SrTa2Nb2O6 (P4/mmm) by hybrid DFT (HSE06) => calculated band gap with SOC 0.00 eV
Y$_{3}$Ir$_{2}$ (I4/mcm, #140) by DFT (r2SCAN) => calculated band gap with SOC 0.00 eV [measured: band gap = 0 eV (a metal, no gap)]
Cs5PtAu2 (Pbam) by DFT (r2SCAN) => calculated band gap with SOC 0.00 eV
CdSTe (Te content 75%) (P6$_{3}$mc, #186), statistically disordered mixed crystal by hybrid DFT (HSE06) => calculated band gap with SOC 1.24 eV, calculated bowing constant of the band gap 1.57 eV, band gap bowing with SOC 1.74 eV
Al$_{8}$Ta$_{6}$O$_{27}$F (P1, #1) by DFT (r2SCAN) => calculated band gap with SOC 0.25 eV
HgZnTe (Hg content 74.3%) (F$\bar{4}$3m, #216), statistically disordered mixed crystal by hybrid DFT (HSE06) => calculated band gap with SOC 0.21 eV, calculated bowing constant of the band gap 0.29 eV
SrIr2SnSb (P4/nmm) by DFT (r2SCAN) => calculated band gap with SOC 0.00 eV
CaSrO (Ca content 10.8%) (Fm$\bar{3}$m, #225), statistically disordered mixed crystal by hybrid DFT (HSE06) => calculated band gap with SOC 4.81 eV, calculated E$_{g}$^dir 4.95 eV, calculated bowing constant of the band gap 0.21 eV
BN$_{0.923}$As$_{0.077}$ (F$\bar{4}$3m, #216), statistically disordered mixed crystal by hybrid DFT (HSE06) => calculated band gap with SOC 3.86 eV
CdSn$_{0.733}$Si$_{0.267}$P$_{2}$ (I$\bar{4}$2d, #122), statistically disordered mixed crystal by hybrid DFT (HSE06) => calculated band gap with SOC 1.54 eV
Cd0.25Mg0.75SiAs2 (I-42d), random alloy by hybrid DFT (HSE06) => calculated band gap with SOC 1.75 eV
Ba$_{2}$In$_{2}$Sn$_{7}$ (C2/m, #12) by DFT (r2SCAN) => calculated band gap with SOC 0.00 eV
VCrPt6 (P4/mmm) by DFT (r2SCAN) => calculated band gap with SOC 0.00 eV
Li$_{3}$Y$_{2}$PaTe$_{6}$ (C2/m, #12) by r2SCAN+rVV10 => calculated band gap with SOC 0.00 eV
Ba$_{2}$Ir$_{2}$Ga$_{2}$B (C2/m, #12) by DFT (r2SCAN) => calculated band gap with SOC 0.00 eV
Tl$_{3}$AgTe$_{2}$Se$_{6}$ (C2/m, #12) by r2SCAN+rVV10 => calculated band gap with SOC 0.00 eV